First-principles data

## Zn5Mg4Sc (P4/mmm)
r2SCAN results
spectral width of the indefinite-permittivity range: 0.00 eV
mean imaginary part of the interband dielectric function from 800 to 2500 nm: 68

## AuPt3Y4 (Pmm2)
r2SCAN results
spectral width of the indefinite-permittivity range: 0.00 eV
mean imaginary part of the interband dielectric function from 800 to 2500 nm: 32

## AgIn12Bi3 (P4/mmm)
r2SCAN results
spectral width of the indefinite-permittivity range: 0.00 eV
mean imaginary part of the interband dielectric function from 800 to 2500 nm: 79

## La3Tl2Sn5 (Cmmm)
r2SCAN results
spectral width of the indefinite-permittivity range: 0.00 eV
mean imaginary part of the interband dielectric function from 800 to 2500 nm: 47

## In2Sc5 (R-3m)
r2SCAN results
spectral width of the indefinite-permittivity range: 0.00 eV
mean imaginary part of the interband dielectric function from 800 to 2500 nm: 33

## MoNb (P4/nmm)
r2SCAN results
spectral width of the indefinite-permittivity range: 0.00 eV
mean imaginary part of the interband dielectric function from 800 to 2500 nm: 34

## SnGaAu3 (C2/m)
r2SCAN results
spectral width of the indefinite-permittivity range: 0.00 eV
mean imaginary part of the interband dielectric function from 800 to 2500 nm: 68

## Zn2NiSr2 (C2/m)
r2SCAN results
spectral width of the indefinite-permittivity range: 0.00 eV
mean imaginary part of the interband dielectric function from 800 to 2500 nm: 33

## AlGa2Pt5 (Pbam)
r2SCAN results
spectral width of the indefinite-permittivity range: 0.00 eV
mean imaginary part of the interband dielectric function from 800 to 2500 nm: 38

## CaAg2Zn (Cmcm)
r2SCAN results
spectral width of the indefinite-permittivity range: 0.00 eV
mean imaginary part of the interband dielectric function from 800 to 2500 nm: 43

## Al6LaCa2 (P6/mmm)
r2SCAN results
spectral width of the indefinite-permittivity range: 0.00 eV
mean imaginary part of the interband dielectric function from 800 to 2500 nm: 23

## Co6VSi (P4/mmm)
r2SCAN results
spectral width of the indefinite-permittivity range: 0.00 eV
mean imaginary part of the interband dielectric function from 800 to 2500 nm: 47

## BiAuAs (P3m1)
r2SCAN results
spectral width of the indefinite-permittivity range: 0.00 eV
mean imaginary part of the interband dielectric function from 800 to 2500 nm: 75

## PdCa2H6 (I4/mmm)
r2SCAN results
spectral width of the indefinite-permittivity range: 2.37 eV
mean imaginary part of the interband dielectric function from 800 to 2500 nm: 3.7

## SnPdMg (Pnma)
r2SCAN results
spectral width of the indefinite-permittivity range: 0.00 eV
mean imaginary part of the interband dielectric function from 800 to 2500 nm: 42

## Sn4Pt3PdCa2 (P-4m2)
r2SCAN results
spectral width of the indefinite-permittivity range: 0.00 eV
mean imaginary part of the interband dielectric function from 800 to 2500 nm: 39

## Pd3Se (Cmcm)
r2SCAN results
spectral width of the indefinite-permittivity range: 0.00 eV
mean imaginary part of the interband dielectric function from 800 to 2500 nm: 39

## Zn6YCa2 (P6/mmm)
r2SCAN results
spectral width of the indefinite-permittivity range: 0.00 eV
mean imaginary part of the interband dielectric function from 800 to 2500 nm: 33

## Pd4Mg4Ba3 (Immm)
r2SCAN results
spectral width of the indefinite-permittivity range: 0.00 eV
mean imaginary part of the interband dielectric function from 800 to 2500 nm: 30

## AcAsO (Cmcm)
r2SCAN results
spectral width of the indefinite-permittivity range: 1.72 eV
mean imaginary part of the interband dielectric function from 800 to 2500 nm: 3.7

## Tc5Nb4Ti (P4/mmm)
r2SCAN results
spectral width of the indefinite-permittivity range: 0.00 eV
mean imaginary part of the interband dielectric function from 800 to 2500 nm: 21

## Al3Au2Ba (C2/m)
r2SCAN results
spectral width of the indefinite-permittivity range: 0.00 eV
mean imaginary part of the interband dielectric function from 800 to 2500 nm: 41

## Al2Ga3Ca2 (C2/m)
r2SCAN results
spectral width of the indefinite-permittivity range: 0.00 eV
mean imaginary part of the interband dielectric function from 800 to 2500 nm: 37

## Y6PdAu5 (Cmmm)
r2SCAN results
spectral width of the indefinite-permittivity range: 0.00 eV
mean imaginary part of the interband dielectric function from 800 to 2500 nm: 25